{"compound": "W2Te2SeS", "space_group": "P21", "method": "r2SCAN+rVV10", "unit-cell volume [Å³]": 557.0, "number of formula units Z": 4, "volume per atom [Å³]": 23.21}
{"compound": "L12 Ti3Al", "method": "EAM (force field)", "conventional cell volume [Å³]": 68.38, "number of formula units Z": 1, "volume per atom [Å³]": 17.09}